First-principles data

| crystal | space group | system | functional | remark | result |
|---|---|---|---|---|---|
| Si2(CN2)N2 | Aea2 | B_C | DD-RSH-CAM | further charges may be stable | ZPL energy for electron capture by the 0 charge state 4.83 eV; relaxation energy for electron capture in charge state 0 0.78 eV; average vibrational quantum for electron capture by a centre of charge 0 108 meV; S (Huang–Rhys, lower bound) for e⁻ capture at q = 0 7.2; classical energy barrier to non-radiative electron capture by the defect in charge state 0 5.30 eV; PL peak position for radiative electron capture by the 0 charge state 4.05 eV |
| ScAuSi | P-6m2 | electrons | r2SCAN+SOC | The undoped crystal's own electrons and holes change the coefficient by 10 μV/K or more up to 10²¹ per cm³ at 300 K, up to 10²¹ at 600 K and up to 10²¹ at 900 K, and the second set's often at heavier doping and lower temperature too. Those values, of which some even have their sign reversed, hang on the overlap, and on giving electrons and holes the same relaxation time. r2SCAN can close a real gap. HSE06 gives these bands no gap | Seebeck coefficient α for a doping density of 1e+18/cm³ at 300 K -4 μV K⁻¹; Seebeck coefficient α for a doping density of 1e+19/cm³ at 300 K -4 μV K⁻¹; Seebeck coefficient α for a doping density of 1e+20/cm³ at 300 K -7 μV K⁻¹; Seebeck coefficient α for a doping density of 1e+21/cm³ at 300 K -28 μV K⁻¹ |